Computed values

trigonal Au₆GeBi₂ (P3̄m1)
functional: r2SCAN
unscreened free-carrier plasma energy ħω_p: 5.42 eV
unscreened plasma energy (minimum over polarisation directions): 5.29 eV
lowest plasmon excitation energy: 11.10 eV
Q_LSP (−ε′/ε″) at 633 nm: 0.32
absorptance averaged over the solar spectrum in the opaque limit: 32 %
visible light transmittance of a 10 nm film: 16 %

monoclinic tantalum(V) fluoride (C2/m)
functional: r2SCAN+rVV10
second-order elastic constant C46: 0.5 GPa

rhombohedral Ba₂Mg₆AgGa (R3̄m)
functional: r2SCAN
closest Mg–Ag contact distance: 2.65 Å
closest Mg–Ga contact distance: 2.77 Å
closest Ba–Mg contact distance: 3.77 Å

perovskite KCoF3 (Pm-3m)
functional: MS2
remark: in its own antiferromagnetic order
magnetization M: 0.00 μ_B/atom

tetragonal BaLa₂In₂O₇ (P4₂/mnm), barium-site potassium
functional: r2SCAN with HSE06 band edges
remark: further charges may be stable
emission FWHM at room temperature for electron capture in charge state 0: 0.60 eV

CaSn(BO3)2 (R-3), electrons
functional: r2SCAN+SOC
largest ratio of power factor to scattering time at room temperature: 3.7 ×10¹⁰ W/(m K² s)
largest ratio of power factor to scattering time at 600 K: 10 ×10¹⁰ W/(m K² s)
largest ratio of power factor to scattering time at 900 K: 19 ×10¹⁰ W/(m K² s)

ilmenite-type TiSnO₃ (R3̄), oxygen self-interstitial
functional: HSE06
remark: further charges may be stable
(0/−2) thermodynamic transition level above the valence band edge: 1.10 eV
(0/−2) thermodynamic transition level below the conduction band edge: 0.79 eV

monoclinic Tl₂Ag₂PuSe₄ (C2/m)
functional: r2SCAN+rVV10
K0: 42 GPa

AgAlSiS4 (I-4)
functional: HSE06
high-frequency relative permittivity: 4.76
real part of the refractive index: 2.18
optical anisotropy Δn: 0.016
reflectivity below the band gap: 0.138
electronic polarizability volume: 20.6 Å³ per formula unit

cubic scandium monosulfide (100) deposited on cubic tetrairon nitride (100)
functional: r2SCAN+rVV10
interfacial work of separation: 2.21 J/m²
d_min (film–substrate): 2.55 Å
junction contact potential: -1.44 eV

monoclinic Ca₅GaBr₅ (C2/m)
functional: r2SCAN+rVV10
closest Ca–Ga contact distance: 2.82 Å
closest Ca–Br contact distance: 2.98 Å

tetragonal ordered BeGe₀.₅Si₀.₅N₂ (I4̄), germanium-site rhodium
functional: r2SCAN, against HSE06's band edges
position of the defect's donor level below E_CBM: 2.45 eV
acceptor level above the VBM: 3.10 eV
deepest defect transition level, from the nearer of the VBM and CBM: 2.27 eV

tetragonal ordered NaSr₀.₅Ca₀.₅Sb (P4̄m2), SL with (m, n) = (4, 4)
functional: PBEsol
remark: doubtful
average electron effective mass: 0.62 mₑ

a-Ta₂O₅, tantalum-site tungsten, mean of the individual site values
functional: HSE06
remark: this method failed its lab check; a learned potential made the glass
(+1/0) thermodynamic transition level above the valence band edge: 3.67 eV
(+1/0) thermodynamic transition level below the conduction band edge: 1.22 eV
(0/−1) thermodynamic transition level above the valence band edge: 4.21 eV
(0/−1) thermodynamic transition level below the conduction band edge: 0.68 eV
(−1/−2) thermodynamic transition level above the valence band edge: 4.74 eV
(−1/−2) thermodynamic transition level below the conduction band edge: 0.14 eV

orthorhombic C₆H₄Cl₂N₂Ni (Pnma)
functional: r2SCAN+rVV10
mean Bader effective charge QB of Ni: 1.14 e
mean Bader effective charge QB of C: 0.36 e
mean Bader effective charge QB of N: -1.28 e
mean Bader effective charge QB of H: 0.13 e
mean Bader effective charge QB of Cl: -0.61 e

tetragonal ordered SrMg₀.₈Zn₀.₂ (P4/mmm)
functional: r2SCAN
mean Bader effective charge QB of Sr: 1.15 e
mean Bader effective charge QB of Mg: -1.08 e
mean Bader effective charge QB of Zn: -1.42 e

monoclinic NaNi₂P₃O₁₀ (P2₁/m)
functional: r2SCAN+U
calculated band gap: 4.34 eV

rhombohedral silver indium disulfide (R3m), indium-site tin, doped with 14.3% tin
functional: PBEsol
a: 3.818 Å
c-axis length: 20.37 Å
mean dopant-site bond length (CN = 7): 2.738 Å
volume change per atom: 0.328 %

trigonal CsCdUI₆ (P312)
functional: r2SCAN+U
U-projected spin moment magnitude from a calculation with spin-orbit coupling: 2.75 Bohr magnetons
total spin magnetization with SOC: 2.90 μB per formula unit

tetragonal Th₂N₂Te (I4/mmm), (103) face
functional: r2SCAN
surface energy per unit area: 0.88 J/m²

matlockite-type barium fluoride iodide
functional: r2SCAN+rVV10
phonon cut-off frequency ν_max: 309 cm⁻¹
highest zone-centre LO frequency: 309 cm⁻¹
average phonon frequency: 127 cm⁻¹
Debye temperature from the mean lattice vibrational frequency: 244 K
largest phonon DOS gap: 51 cm⁻¹
energy of zero-point lattice vibrations: 23.6 meV per atom

MgHgTe2 (R3m)
functional: r2SCAN+rVV10
effective mass of conduction electrons within the a–b plane: 0.063 mₑ
conduction-band effective mass along c: 0.12 mₑ

tetragonal Ag₂ZnPbS₄ (I4̄2m), under 3 GPa pressure
functional: PBEsol+D3(BJ)
near-Fermi-level density of states (DOS, window half-width ≈ 0.2 eV): 0.144 states/eV per atom

monoclinic PtCuGa (C2/m)
functional: r2SCAN
width of the hyperbolic frequency range: 0.00 eV
average imaginary part of the interband relative permittivity (800–2500 nm): 38

orthorhombic Ba₂BiZnS₅ (Cmc2₁)
functional: r2SCAN+rVV10
DOS at EF: 0.56 per eV per atom

tetragonal MnNiCu₂ (I4̄m2)
functional: r2SCAN
average volume per atom: 11.8 Å3/atom

hexagonal Rb₃K₃Te₄S₂ (P6̄2m)
functional: r2SCAN+rVV10
number of 5p electrons per tellurium atom in filled states: 4.8
barycentre of the filled part of the Te 5p band referenced to the valence band edge Ev: -1.59 eV
number of 3p electrons per sulfur atom in filled states: 4.8
barycentre of the filled part of the S 3p band referenced to the valence band edge Ev: -2.27 eV

Li2HgGeF8 (C2/m)
functional: r2SCAN
absolute value of the nuclear quadrupole coupling constant of germanium: 22.8 MHz
highest nuclear quadrupole resonance frequency of germanium: 3.80 MHz

orthorhombic BaSiN₂ (Cmce)
functional: r2SCAN's bands fitted to HSE06's (with spin-orbit coupling)
HSE06+SOC band gap of the bands used: 4.12 eV

orthorhombic Ti₂VPt₅ (Ibam)
functional: r2SCAN
K0: 224 GPa

orthorhombic hafnium monoboride (Cmcm), (001) face, film 8.0 angstroms in thickness
functional: optB86b-vdW
vacuum work function: 3.56 eV

tetragonal CdSnS₂ (P4/mmm), constrained to the CdPbS₂ lattice
functional: HSEsol
near-Fermi-level density of states (DOS, window half-width ≈ 0.2 eV): 0.132 states/eV per atom